Computed values

Ni2 Pt1 Rh1 in P4/mmm was studied in r²SCAN, where its zz component of the Ni electric-field-gradient tensor in its principal axis system equals -1.42 ×10²¹ V/m², its asymmetry parameter of the electric field gradient at Ni equals 0.00, its Ni quadrupolar coupling constant CQ (absolute value) equals 5.56 MHz, its highest nuclear quadrupole resonance frequency of nickel equals 2.78 MHz and its asymmetry parameter of the electric field gradient at Rh equals 0.00.
InGaGe2O7 in Imma was studied in r²SCAN+D3(BJ), where its me* equals 0.23 m0.
Np1 Se4 Tl4 in C2/m was studied in r²SCAN+rVV10, where its Np-site μ_spin magnitude (incl. SOC) equals 2.90 μB and its net spin moment with SOC equals 2.88 μB per formula unit.
A Si vacancy defect in Mg3 N4 Si1 Sr1 in I41/a (growth conditions giving the lowest defect formation energy) was studied in r²SCAN with HSE06 band edges, where its charge-state -3 formation energy (EF at the VB maximum) equals 12.07 eV and its charge-state -4 formation energy (EF at the VB maximum) equals 14.62 eV.